At the r2SCAN+rVV10 level, Cs2CuRuCl6 in P-3m1, No. 164 shows an on-site magnetic moment m_Cu of 0.19 Bohr magnetons and an on-site magnetic moment m_Ru of 0.62 Bohr magnetons.